Calculated properties

1. GeSc$_{4}$Te$_{4}$ in C2/m, No. 12: HSE06 + SOC undoped conductivity σ divided by scattering time τ at room temperature 27 ×10¹⁸ per Ω m s, undoped conductivity σ divided by scattering time τ at 600 K 29 ×10¹⁸ per Ω m s, undoped conductivity σ divided by scattering time τ at 900 K 33 ×10¹⁸ per Ω m s
2. AgHg2GaS4 in I-42m: r2SCAN + SOC (remark: The undoped crystal's own electrons and holes change the coefficient by 10 μV/K or more up to 10¹⁸ per cm³ at 600 K and up to 10¹⁹ at 900 K, and the second set's often at heavier doping and lower temperature too. Those values, of which some even have their sign reversed, hang on the gap, and on giving electrons and holes the same relaxation time. r2SCAN usually makes a gap too narrow. HSE06 gives these bands a gap of 1.20 eV) intrinsic a-axis conductivity normalised by the relaxation time τ at room temperature 0.00010 ×10¹⁸ per Ω m s, intrinsic a-axis conductivity normalised by the relaxation time τ at 600 K 0.045 ×10¹⁸ per Ω m s, intrinsic a-axis conductivity normalised by the relaxation time τ at 900 K 0.41 ×10¹⁸ per Ω m s, undoped conductivity σ along lattice vector c divided by scattering time τ at room temperature 0.00011 ×10¹⁸ per Ω m s, undoped conductivity σ along lattice vector c divided by scattering time τ at 600 K 0.047 ×10¹⁸ per Ω m s, undoped conductivity σ along lattice vector c divided by scattering time τ at 900 K 0.43 ×10¹⁸ per Ω m s